Calculated properties

Within r2SCAN+rVV10 shifted to the HSE06 gap, Ag₂TcCl₄F₂ [C2/m, monoclinic] is found to have a refractive index at long wavelengths of 2.13, an electronic permittivity of 4.52, a refractive index at 589 nm of 2.22, a birefringence at long wavelengths of 0.246, a birefringence at 589 nm of 0.323 and an onset of direct absorption at 1 per μm of 2.85 eV.

Zr₃SSeTe₄ [P3m1, trigonal] (-2% biaxial strain in the (0001) plane) was studied in r2SCAN+rVV10 (remark: without LO-TO splitting), where its top optical phonon equals 294 cm-1.

Within DFT-r2SCAN, ErZnGa [P63/mmc] is found to have a unscreened plasma energy of free electrons of 4.14 eV, a least unscreened plasma energy over polarisations of 2.84 eV, a lowest plasmon of 14.13 eV, a plasmonic quality −ε1/ε2 at 633 nm of 0.46, a sunlight absorbed by an opaque piece of 42 % and a daylight through a 10 nm film of 38 %.

Ba₂La₄Bi₃N₂ [I4/mmm, tetragonal] was studied in r2SCAN+rVV10, where its elastic constant (C11) equals 97.2 GPa, its elastic constant (C12) equals 50.0 GPa, its elastic constant (C13) equals 24.4 GPa, its elastic constant (C33) equals 82.4 GPa, its elastic constant (C44) equals 18.6 GPa and its elastic constant (C66) equals 46.5 GPa.